With r2SCAN, we obtain for monoclinic Sc$_{6}$Ge$_{2}$SiS$_{3}$ (C2/m, monoclinic) a C$_{44}$ of 70.4 GPa, a C$_{55}$ of 46.0 GPa, a C$_{66}$ of 43.0 GPa, a C$_{15}$ of 8.1 GPa, a C$_{25}$ of -3.5 GPa and a C$_{35}$ of -14.7 GPa.

Calculations on the La$_{0.5}$Y$_{0.5}$ScO$_{3}$–SrZr$_{0.5}$Sn$_{0.5}$O$_{3}$ heterointerface, pseudomorphic on SrZr$_{0.5}$Sn$_{0.5}$O$_{3}$(001) with a dielectric-dependent hybrid + SOC yield a valence band offset E$_{v}$(first layer) − E$_{v}$(second layer) of 0.738 eV, a calculated energy gap of the first layer of 6.118 eV and a calculated energy gap of the second layer of 6.703 eV.

With r2SCAN+U, we obtain for monoclinic SrFeSbO$_{5}$ (C2/c, monoclinic) a zz component of the Sb electric-field-gradient tensor in its principal axis system of 1.30 ×10²¹ V/m², an EFG asymmetry parameter η at the Sb site of 0.73, a modulus of the antimony nuclear quadrupole coupling e²Qq/h of 17.0 MHz and a highest nuclear quadrupole resonance frequency of antimony of 4.70 MHz.

Calculations on orthorhombic Nd$_{3}$Zn$_{11}$ (Immm, orthorhombic) with r2SCAN yield a bulk resistivity times mean free path along the axis where the product is largest of 31.9 ×10⁻¹⁶ Ω m².

With PET-OMAD-S (machine-learned potential), we obtain for tetragonal Sc$_{2}$AgGa (P4/mmm, tetragonal) a lowest zone-center optical phonon frequency (negative if imaginary) of 106.9 cm⁻¹.

Calculations on rhombohedral CoAlO$_{3}$ (R32, rhombohedral) (treated as non-magnetic) with r2SCAN yield a calculated smallest direct band-gap energy E$_{g}$,dir of 1.94 eV.

Calculations on rhombohedral BiZr$_{7}$W$_{16}$O$_{64}$ (R3, rhombohedral) with HSE06 yield a calculated bandgap energy of 2.0 eV.

Calculations on glassy Ge$_{0.14}$Sb$_{0.52}$Te$_{0.09}$S$_{0.25}$ with r2SCAN+rVV10 (remark: a learned potential made the glass) yield a ρ of 5.192 g/cm^3, a Young modulus of 28.239 GPa, an average coordination number of 2.890, an average bond length d$_{avg}$ of 2.679 angstrom and a per-atom formation energy of -0.016 eV atom⁻¹.

Calculations on tetragonal CSe$_{2}$ (P4$_{2}$/mnm, tetragonal) ([110], [001] shear strain component = +2.25%) with LAK yield a m$_{e}$* of 1.24 mₑ.

With r2SCAN, we obtain for triclinic Hf$_{3}$ZrO$_{8}$ (P1, triclinic) (remark: signs depend on the cell's orientation) a second-order non-linear optical coefficient d22 of -7.52 pm/V, a second-order non-linear optical coefficient d23 of 4.65 pm/V, a second-order non-linear optical coefficient d16 of 2.74 pm/V, a second-order non-linear optical coefficient d31 of -0.29 pm/V, a second-order non-linear optical coefficient d11 of 0.22 pm/V and a second-order non-linear optical coefficient d14 of 0.17 pm/V.

Calculations on TiCo6P4 (P-6m2) with r2SCAN yield a bulk modulus B$_{0}$ of 233 GPa.

Calculations on a SiO$_{2}$(110) (I$\bar{4}$2d)/aragonite-type LaBO$_{3}$(101) stack with r2SCAN+rVV10 with HSE06 band edges yield a valence band offset E$_{v}$(film) − E$_{v}$(substrate) of -0.53 eV and a conduction band offset E$_{c}$(film) − E$_{c}$(substrate) of 0.57 eV.